First-principles data

With BEEF-vdW, we obtain for trigonal Pb₄Cd₂Se₅Te [P3̄m1, no. 164] a unit cell volume (12 atoms) of 354.0 Å³. With DFT-PBE, we obtain for hexagonal LiBaSb [P6₃/mmc, no. 194] a cell volume V (Z = 2) of 192.7 Å³. With DFT-r2SCAN, we obtain for zinc-blende AlAs [F-43m] a volume of the unit cell (8 atoms) of 182.9 Å³. Calculations on orthorhombic InGaNAs [Pmc2₁, no. 26] with DFT-PBEsol yield a unit cell volume of 148.4 Å³, a number of formula units Z of 2 and a volume per atom of 18.55 Å³. Calculations on tetragonal Zn₂Sn₂Se₃Te [P4mm, no. 99] with PET-OMAD-S (machine-learned potential) yield a cell volume V (8 atoms) of 187.8 Å³. Calculations on monoclinic Hg₆S₄SeTe [Cm, no. 8] with DFT-r2SCAN yield a unit cell volume of 673.3 Å³ and a number of atoms in the cell of 24. With r²SCAN+rVV10, we obtain for tetragonal CaZnBi₂ [I4/mmm, no. 139] a unit cell volume (Z = 4) of 433.6 Å³. With DFT-r2SCAN, we obtain for rhombohedral Sc₄HfN₄ [R3̄m, no. 166] a conventional cell volume (hexagonal axes, Z = 3) of 349.1 Å³. With DFT-HSE06, we obtain for tetragonal ZrGa₂Al [I4̄m2, no. 119] a cell volume V (8 atoms) of 138.5 Å³ and a volume per atom of 17.31 Å³. With DFT-PBE, we obtain for tetragonal PrRu₂Si₂ [I4/mmm, no. 139] a unit cell volume (10 atoms) of 176.6 Å³ and a volume per atom of 17.66 Å³. Calculations on rhombohedral CoIr₃Sb₄S₄ [R3, no. 146] with r²SCAN+rVV10 yield a cell volume (hexagonal axes) of 647.6 Å³ and a number of formula units Z of 3. Calculations on trigonal Sr₃NbSn₂O₉ [P3̄m1, no. 164] with DFT-PBEsol yield a cell volume of 202.9 Å³ and a number of atoms in the cell of 15. With DFT-PBEsol, we obtain for orthorhombic InAl₃As₄ [Amm2, no. 38] a cell volume of 385.0 Å³, a number of formula units Z of 2 and a volume per atom of 24.06 Å³. Calculations on Zn3SeTe2 [Imm2] with PET-OMAD-S+D3(BJ) (machine-learned potential) yield a cell volume of 301.2 Å³ and a number of atoms in the cell of 12. With DFT-r2SCAN, we obtain for InTiN2 [P4/nmm] a volume of the conventional unit cell (8 atoms) of 106.4 Å³. With LAK, we obtain for D022 VPt₃ a unit-cell volume (8 atoms) of 122.6 Å³.